{"compound": "MnIn2TiO6", "space_group": "R3", "method": "r²SCAN+U", "absolute difference between majority- and minority-spin VBM energies [eV]": 1.67, "CBM offset between the two spin channels [eV]": 0.14}